First-principles data

With r²SCAN, we obtain for ZnSe [R3m] an electronic permittivity of 6.37, an ionic permittivity of 3.03, a refractive index of 2.52, a birefringence of 0.006, a reflectance below the gap of 0.187 and an electronic polarisability of 6.97 Å³ per formula unit. When ZnSe (F-43m) is measured, the electronic permittivity is 5.7 and the refractive index is 2.42 (mid-infrared).
With HSE06, we obtain for B2CeClO4 [P-1, no. 2] an electronic permittivity of 3.19, a refractive index of 1.79, a birefringence of 0.050, a reflectance below the gap of 0.080 and an electronic polarisability of 10.8 Å³ per formula unit.
With HSE06, we obtain for RbVBP2O8(OH) [P21/c] an electronic permittivity of 2.61, a refractive index of 1.62, a birefringence of 0.050, a reflectance below the gap of 0.055 and an electronic polarisability of 15.6 Å³ per formula unit.
With r²SCAN, we obtain for CdAs2O6 [P-31m] an electronic permittivity of 3.77, an ionic permittivity of 6.74, a refractive index of 1.94, a birefringence of 0.140, a reflectance below the gap of 0.102 and an electronic polarisability of 11.4 Å³ per formula unit.
With HSE06, we obtain for LiEu2(CN2)Br3 [Fd-3m] an electronic permittivity of 3.69, a refractive index of 1.92, a birefringence of 0.000, a reflectance below the gap of 0.099 and an electronic polarisability of 21.5 Å³ per formula unit.
With r²SCAN, we obtain for NbO2 [P21/c, no. 14] an electronic permittivity of 10.7, an ionic permittivity of 17.7, a refractive index of 3.27, a birefringence of 0.304, a reflectance below the gap of 0.282 and an electronic polarisability of 6.41 Å³ per formula unit. In experiments on NbO2 (low-temperature tetragonal, I41/a), the electronic permittivity is 7.4 (along c, 298 K, IR reflectance oscillator fit).
Calculations on CoF6NiZn [P-31c, no. 163] with r2SCAN+U and HSE06 yield an electronic permittivity of 2.43, an ionic permittivity of 3.56, a refractive index of 1.56, a birefringence of 0.037, a reflectance below the gap of 0.048 and an electronic polarisability of 7.77 Å³ per formula unit.
With r²SCAN, we obtain for HgO4S [Pmn21, no. 31] an electronic permittivity of 3.58, an ionic permittivity of 8.50, a refractive index of 1.89, a birefringence of 0.128, a reflectance below the gap of 0.095 and an electronic polarisability of 8.51 Å³ per formula unit. In experiments on HgO4S (Pmn21), the refractive index is 1.81 (at 589 nm, middle principal value).